DFT results

According to r²SCAN, the Mössbauer hyperfine parameters of 193Ir in Ti₃V₃Ir₂ (space group R32) has an iridium isomer shift referenced to metallic iridium of 2.18 mm/s.